DFT results

CdCrO3 (P-1)
functional: r²SCAN+U
conventional cell volume (Z = 2): 114.0 Å³
volume per atom: 11.40 Å³

Li2MgSi2O6 (R-3)
functional: GGA-PBE
conventional cell volume (hexagonal axes, 33 atoms): 349.1 Å³

Na2CdTe2 (Cmc21)
functional: r²SCAN+rVV10
conventional cell volume: 589.4 Å³
number of formula units Z: 4

NiZn2Al (P6_3/mmc)
functional: r²SCAN
conventional cell volume (8 atoms): 108.8 Å³

Cr2P2O7 (C2/c)
functional: r²SCAN+U
conventional cell volume (Z = 4): 532.8 Å³
volume per atom: 12.11 Å³

InB4NAs4 (R3m)
functional: LDA
conventional cell volume (hexagonal axes, Z = 3): 414.7 Å³

MnFePtNi5 (Immm)
functional: SevenNet-0 (machine-learned potential)
conventional cell volume: 190.0 Å³
number of atoms in the cell: 16

La2RuZnPb (Pmc2_1)
functional: r²SCAN
conventional cell volume: 256.0 Å³
number of atoms in the cell: 10